Computed values

Ca4Sb2Te (space group I-42d, no. 122)
functional: r2SCAN+rVV10
elastic constant (C11): 88.0 GPa
elastic constant (C12): 20.8 GPa
elastic constant (C13): 19.8 GPa
elastic constant (C33): 84.8 GPa
elastic constant (C44): 22.5 GPa
elastic constant (C66): 23.9 GPa

BiSn3Se6 (space group P21/m, no. 11)
functional: r2SCAN+rVV10
elastic constant (C46): 9.2 GPa

CaLa2B10O19 (space group C2)
functional: DFT-r2SCAN
elastic constant (C46): 3.3 GPa

CoZnIn (space group Pmmm)
functional: DFT-r2SCAN
elastic constant (C11): 194 GPa
elastic constant (C12): 52.1 GPa
elastic constant (C13): 68.3 GPa
elastic constant (C22): 153 GPa
elastic constant (C23): 27.6 GPa
elastic constant (C33): 213 GPa